First-principles data

Sb on the Mg site in wurtzite-derived Mg2SbN3 (in equilibrium with the phases into which the crystal would decompose) was studied in r2SCAN with HSE06 band edges (remark: further charges may be stable), where its formation energy with Fermi level in mid gap equals 2.02 eV. SnZnCu2S4 (I-4) (-1.2% uniaxial strain along [110]) was studied in DFT (PBEsol), where its energy relative to the unstrained cell equals 0.812 meV/atom and its uniaxial stress, positive in tension equals -1.038 GPa. Within r2SCAN meta-GGA, Hf2GeAs (P4/mmm) is found to have a mean Bader basin volume (Hf) of 14.4 Å³, a mean Bader basin volume (Ge) of 25.0 Å³ and a mean Bader basin volume (As) of 25.2 Å³. Within r2SCAN + SOC, n-type carriers in Zn2MgF6 (P-31m) is found to have a highest power factor over relaxation time (300 K) of 3.0 ×10¹⁰ W/(m K² s), a highest power factor over relaxation time (600 K) of 8.3 ×10¹⁰ W/(m K² s) and a highest power factor over relaxation time (900 K) of 15 ×10¹⁰ W/(m K² s). Within r2SCAN+rVV10, Mo4MnCoNiB7N7SeS7Br3Cl3 (P3) is found to have a formation energy of -1.15 eV/atom. P-type transport in PbAgPr (P63mc) was studied in r2SCAN + SOC (remark: The undoped crystal's own electrons and holes change the coefficient by 10 μV/K or more up to 10²⁰ per cm³ at 300 K, up to 10²⁰ at 600 K and up to 10²⁰ at 900 K, and the second set's often at heavier doping and lower temperature too. Those values, of which some even have their sign reversed, hang on the overlap, and on giving electrons and holes the same relaxation time. r2SCAN can close a real gap. In the DFT code and without spin-orbit coupling, HSE06 gives these bands no gap), where its Seebeck coefficient at 900 K (doping 1e+18 per cm³) equals -33 μV/K, its Seebeck coefficient at 900 K (doping 1e+19 per cm³) equals -33 μV/K, its Seebeck coefficient at 900 K (doping 1e+20 per cm³) equals -26 μV/K and its Seebeck coefficient at 900 K (doping 1e+21 per cm³) equals 40 μV/K. MgHgTe2 (P3m1) was studied in r2SCAN+rVV10, where its rms displacement at 298 K (Mg, c) equals 0.153 Å, its rms displacement at 298 K (Mg, perpendicular to c) equals 0.151 Å, its rms displacement at 298 K (Hg, c) equals 0.192 Å, its rms displacement at 298 K (Hg, perpendicular to c) equals 0.198 Å, its rms displacement at 298 K (Te, c) equals 0.142 Å and its rms displacement at 298 K (Te, perpendicular to c) equals 0.147 Å. Ti3W2O12 (Pbcn) was studied in HSE06 hybrid DFT, where its electronic permittivity equals 4.09, its lowest optical vibration at Γ equals 50 cm⁻¹ and its highest vibration at Γ, with the longitudinal shift equals 1067 cm⁻¹. CdMgSe2 (I-42d) was studied in HSE06 hybrid DFT, where its electronic permittivity equals 5.03, its refractive index equals 2.24, its birefringence equals 0.000, its reflectance below the gap equals 0.147 and its electronic polarisability equals 14.9 Å³ per formula unit. Within r2SCAN+rVV10, Ni3P2Se8 (P-3m1) is found to have a distance to the next valence band of 0.00 eV. Within r2SCAN+rVV10 with HSE06 band edges, a film of cubic BaO(100) on monoclinic Bi2O3(10-1) is found to have a valence offset (film less substrate) of 0.156 eV and a conduction offset (film less substrate) of 0.322 eV. Within r2SCAN+rVV10, the (110) face of Ga2SiS (I-42d) is found to have a surface energy of 0.89 J/m2.